DFT results

Crystal	Symmetry	System	experiment	Theory	Remark	Result
rhombohedral Ca$_2$Ir$_3$In	R$\bar{3}$m	-	-	DFT (r2SCAN)	-	volume 19.2 Å3/atom
Sc11Rh4In9	Cmmm	-	-	DFT (r2SCAN)	-	number of electrons in occupied 3d states per Sc atom 1.8; mean energy of the filled scandium 3d states measured from the Fermi level -1.82 eV; number of electrons in occupied 4d states per Rh atom 8.4; mean energy of the filled rhodium 4d states measured from the Fermi level -2.64 eV; number of electrons in occupied 5s states per In atom 1.2; mean energy of the filled indium 5s states measured from the Fermi level -5.94 eV
P63/mmc C(0001) on R-3c In5Cl9(11-20)	-	-	-	r2SCAN+rVV10	this method failed a lab check: work of separation	ideal work of separation (W$_{sep}$) 0.246 J/m²
triclinic U$_2$V$_2$O$_9$(SeO$_4$)$_2$	P$\bar{1}$	(011) face	-	band alignment in G0W0 (on r2SCAN's bands)	-	surface G0W0 ionization potential 9.06 eV; surface electron affinity from one-shot GW 4.92 eV
SrIr2Al3	Cmcm	193Ir Mössbauer spectrum	-	DFT (r2SCAN)	-	isomer shift (IS) at the Ir site relative to Ir metal 0.36 mm/s
trigonal Mg$_2$In$_2$Te$_5$	P$\bar{3}$m1	at 300 K	-	r2SCAN+rVV10	-	intragrain lattice thermal conductivity along a for a grain size of 100 nm 1.6 W/(m K); κ$_L$ along b in a single 100 nm grain 1.6 W/(m K); c-axis lattice thermal conductivity of a single 100 nm grain 0.40 W/(m K)
Cu₂InAlS₄	I4̄2m	Tb at the In position, under the most favorable growth conditions for the defect	-	r2SCAN with HSE06 band edges	-	formation energy for E$_F$ in the middle of the band gap 0.81 eV
monoclinic Ca$_3$Pt$_7$Si$_4$	C2/m	compare: mixture	-	RPBE	-	V$_{RPBE}$ 17.71 Å3/atom; ΔE$_f$ (RPBE) -0.900 eV/atom
monoclinic RbCoInCl$_6$	C2	-	-	r2SCAN+U+rVV10 shifted to the HSE06 gap	-	direct absorption edge (α = 1 μm⁻¹) 4.53 eV; computed excess of the optical onset over the energy gap 0.16 eV; direct absorption edge (α = 10 μm⁻¹) 5.68 eV; 589 nm absorption coefficient due to k-conserving transitions 0.00 per μm; photovoltaic efficiency limit of a 0.5 μm film from direct optical transitions 0.0 %
La2SH4	R-3m	-	-	DFT (LDA)	-	E$_f$ -1.19 eV/atom
CoMnO4	C2/m	-	-	r2SCAN+U+rVV10	-	nearest-neighbour bond length d(Co–O) 1.87 Å; nearest-neighbour bond length d(Mn–O) 1.90 Å
monoclinic bismuth monochloride	C2/m	-	-	r2SCAN+rVV10	-	conduction-band density-of-states effective mass 0.51 m_0; conduction-band effective DOS at 300 K 9.1e+18 cm⁻³; spacing of the two lowest CBs 0.25 eV; m$_h$ 0.44 m_0; hole DOS effective mass 0.53 m_0; VB effective density of states at 300 K 9.8e+18 cm⁻³
orthorhombic Zr$_2$Cu$_3$Zn$_4$	Fmmm	-	-	DFT (r2SCAN)	-	computed VBM–CBM gap 0.00 eV
triclinic C$_{14}$H$_{15}$N$_5$S$_2$	P$\bar{1}$	-	-	r2SCAN+rVV10	-	number of electrons in occupied 3p states per S atom 4.1; band center ε_3p − E$_{VBM}$ of occupied S states -1.97 eV
Bi	Pmmn	-	Bi (phase not stated): band gap 0.8 eV (monolayer, planar honeycomb bonded to SiC(0001), topologically nontrivial gap)	r2SCAN+rVV10	-	computed E$_{gap}$ with SO coupling 0.00 eV
stannite-type Cu$_2$HgGeS$_4$	-	+1% biaxial strain in the (100) plane	-	PET-OMat-S (machine-learned potential)	-	strain energy E$_s$ 0.927 meV atom⁻¹; mean in-plane stress σ$_∥$ (positive = tensile) 0.717 GPa